Calculated properties

ZrTiMoLi [F-43m] by GGA-PBEsol → conventional cell volume (Z = 4) 263.8 Å³
LiAgAl2TiSi3O12 [P21] by r²SCAN → conventional cell volume (Z = 2) 446.0 Å³